potassium thiotellurite (K₂TeS₃) (P2₁/c), for T = 300 K by r2SCAN+rVV10 => wavenumber below which modes carry 50% of the heat in a polycrystal with 100 nm grains 32 cm-1, wavenumber below which modes carry 90% of the heat in a polycrystal with 100 nm grains 97 cm-1
Sr2CrOsO6 (R-3), at 300 K by r2SCAN+U => wavenumber below which modes carry 50% of the heat in a polycrystal with 100 nm grains 103 cm-1, wavenumber below which modes carry 90% of the heat in a polycrystal with 100 nm grains 313 cm-1
Y4SnTe4 (C2/m), at 600 K by r2SCAN+rVV10 => wavenumber below which modes carry 50% of the heat in a polycrystal with 100 nm grains 50 cm-1, wavenumber below which modes carry 90% of the heat in a polycrystal with 100 nm grains 115 cm-1
BaCa(SeO₄)₂ (R-3), for T = 300 K by r2SCAN => wavenumber below which modes carry 50% of the heat in a polycrystal with 100 nm grains 55 cm-1, wavenumber below which modes carry 90% of the heat in a polycrystal with 100 nm grains 181 cm-1
vanadium(III) oxyfluoride (VOF) (P2₁), for T = 600 K by r2SCAN+U => wavenumber below which modes carry 50% of the heat in a polycrystal with 100 nm grains 118 cm-1, wavenumber below which modes carry 90% of the heat in a polycrystal with 100 nm grains 246 cm-1
MnAsSe₄ (C2/m), for T = 300 K by r2SCAN+rVV10 => wavenumber below which modes carry 50% of the heat in a polycrystal with 100 nm grains 68 cm-1, wavenumber below which modes carry 90% of the heat in a polycrystal with 100 nm grains 133 cm-1
BaHf(BO₃)₂ (R-3c), for T = 300 K by r2SCAN => wavenumber below which modes carry 50% of the heat in a polycrystal with 100 nm grains 67 cm-1, wavenumber below which modes carry 90% of the heat in a polycrystal with 100 nm grains 238 cm-1
Bi2TeSe2 (R3m), at 300 K by r2SCAN+rVV10 => wavenumber below which modes carry 50% of the heat in a polycrystal with 100 nm grains 32 cm-1, wavenumber below which modes carry 90% of the heat in a polycrystal with 100 nm grains 105 cm-1
BaSr2(PO4)2 (R-3m), at 300 K by r2SCAN => wavenumber below which modes carry 50% of the heat in a polycrystal with 100 nm grains 69 cm-1, wavenumber below which modes carry 90% of the heat in a polycrystal with 100 nm grains 204 cm-1
Ba2V2O7 (P-1), at 600 K by r2SCAN => wavenumber below which modes carry 50% of the heat in a polycrystal with 100 nm grains 42 cm-1, wavenumber below which modes carry 90% of the heat in a polycrystal with 100 nm grains 130 cm-1
BaZn(CN₂)₂ (Pbca), for T = 300 K by r2SCAN => wavenumber below which modes carry 90% of the heat in a polycrystal with 100 nm grains 89 cm-1
calcium hexafluoroplatinate (CaPtF₆) (R-3), for T = 300 K by r2SCAN => wavenumber below which modes carry 50% of the heat in a polycrystal with 100 nm grains 45 cm-1, wavenumber below which modes carry 90% of the heat in a polycrystal with 100 nm grains 249 cm-1
K₂Mn₃S₄ (P2/c), for T = 300 K by r2SCAN => wavenumber below which modes carry 50% of the heat in a polycrystal with 100 nm grains 51 cm-1, wavenumber below which modes carry 90% of the heat in a polycrystal with 100 nm grains 148 cm-1
Nd₃Si₂O₈Cl (Pnma), for T = 600 K by r2SCAN => wavenumber below which modes carry 50% of the heat in a polycrystal with 100 nm grains 65 cm-1, wavenumber below which modes carry 90% of the heat in a polycrystal with 100 nm grains 268 cm-1
VF2 (P42/mnm), at 600 K by r2SCAN+U => wavenumber below which modes carry 50% of the heat in a polycrystal with 100 nm grains 113 cm-1, wavenumber below which modes carry 90% of the heat in a polycrystal with 100 nm grains 243 cm-1
Nb2O5 (P212121), at 300 K by r2SCAN => wavenumber below which modes carry 50% of the heat in a polycrystal with 100 nm grains 61 cm-1, wavenumber below which modes carry 90% of the heat in a polycrystal with 100 nm grains 220 cm-1
Ruddlesden-Popper Sr3Fe2O6 (I4/mmm), at 300 K by r2SCAN+U => wavenumber below which modes carry 50% of the heat in a polycrystal with 100 nm grains 94 cm-1, wavenumber below which modes carry 90% of the heat in a polycrystal with 100 nm grains 351 cm-1
PuF5 (I4/m), at 300 K by r2SCAN+rVV10 => wavenumber below which modes carry 50% of the heat in a polycrystal with 100 nm grains 46 cm-1, wavenumber below which modes carry 90% of the heat in a polycrystal with 100 nm grains 428 cm-1
Bi₂Hg₃S₂Cl₈ (C2/m), for T = 300 K by r2SCAN+rVV10 => wavenumber below which modes carry 50% of the heat in a polycrystal with 100 nm grains 27 cm-1, wavenumber below which modes carry 90% of the heat in a polycrystal with 100 nm grains 117 cm-1
zinc orthostannate (Zn₂SnO₄) (Cmmm), for T = 600 K by r2SCAN => wavenumber below which modes carry 50% of the heat in a polycrystal with 100 nm grains 92 cm-1, wavenumber below which modes carry 90% of the heat in a polycrystal with 100 nm grains 268 cm-1
K2GeSe3 (P-1), at 300 K by r2SCAN+rVV10 => wavenumber below which modes carry 50% of the heat in a polycrystal with 100 nm grains 28 cm-1, wavenumber below which modes carry 90% of the heat in a polycrystal with 100 nm grains 110 cm-1
LaGaOS₂ (Pbcm), for T = 600 K by r2SCAN => wavenumber below which modes carry 50% of the heat in a polycrystal with 100 nm grains 67 cm-1, wavenumber below which modes carry 90% of the heat in a polycrystal with 100 nm grains 413 cm-1
Bi₂Se₂S (R3m), for T = 300 K by r2SCAN+rVV10 => wavenumber below which modes carry 50% of the heat in a polycrystal with 100 nm grains 36 cm-1, wavenumber below which modes carry 90% of the heat in a polycrystal with 100 nm grains 108 cm-1
FeV₂Se₄ (Cm), for T = 300 K by r2SCAN => wavenumber below which modes carry 50% of the heat in a polycrystal with 100 nm grains 63 cm-1, wavenumber below which modes carry 90% of the heat in a polycrystal with 100 nm grains 151 cm-1
magnesium dititanate (MgTi₂O₅) (C2/c), for T = 600 K by r2SCAN => wavenumber below which modes carry 50% of the heat in a polycrystal with 100 nm grains 105 cm-1, wavenumber below which modes carry 90% of the heat in a polycrystal with 100 nm grains 347 cm-1
Sc₃AlO₆ (Cmc2₁), for T = 600 K by r2SCAN => wavenumber below which modes carry 50% of the heat in a polycrystal with 100 nm grains 103 cm-1, wavenumber below which modes carry 90% of the heat in a polycrystal with 100 nm grains 384 cm-1
MnRhSe₂ (Pmm2), for T = 300 K by r2SCAN+rVV10 => wavenumber below which modes carry 50% of the heat in a polycrystal with 100 nm grains 39 cm-1, wavenumber below which modes carry 90% of the heat in a polycrystal with 100 nm grains 85 cm-1
topaz (Al₂SiO₄F₂), for T = 600 K by r2SCAN => wavenumber below which modes carry 50% of the heat in a polycrystal with 100 nm grains 134 cm-1, wavenumber below which modes carry 90% of the heat in a polycrystal with 100 nm grains 394 cm-1
Rb₂TiP₂ (Ibam), for T = 600 K by r2SCAN+rVV10 => wavenumber below which modes carry 50% of the heat in a polycrystal with 100 nm grains 81 cm-1, wavenumber below which modes carry 90% of the heat in a polycrystal with 100 nm grains 356 cm-1
Bi₂CuPtO₆ (P2₁/c), for T = 300 K by r2SCAN => wavenumber below which modes carry 50% of the heat in a polycrystal with 100 nm grains 53 cm-1, wavenumber below which modes carry 90% of the heat in a polycrystal with 100 nm grains 164 cm-1
Na2WO4 (Fd-3m), at 600 K by r2SCAN => wavenumber below which modes carry 50% of the heat in a polycrystal with 100 nm grains 59 cm-1, wavenumber below which modes carry 90% of the heat in a polycrystal with 100 nm grains 372 cm-1
mullite-type Al₅O₆(BO₃), for T = 600 K by r2SCAN => wavenumber below which modes carry 50% of the heat in a polycrystal with 100 nm grains 110 cm-1, wavenumber below which modes carry 90% of the heat in a polycrystal with 100 nm grains 423 cm-1